Simulation summary

optB86b-vdW gives Bi2Mg4Te3I2 (P-3m1) a unit-cell volume of 341.4 Å³ and a number of atoms in the cell of 11.

r2SCAN meta-GGA gives Sc2InS (R-3m) a unit-cell volume (hexagonal axes, 12 atoms) of 250.9 Å³.

HSE06 hybrid DFT gives hexagonal Zr$_6$MnPb$_2$ (#189) a unit-cell volume (Z = 1) of 197.8 Å³.

r2SCAN meta-GGA predicts that tetragonal ThZnAs$_2$ (#140) has a unit-cell volume of 344.3 Å³, a number of atoms in the cell of 16 and a volume per atom of 21.52 Å³.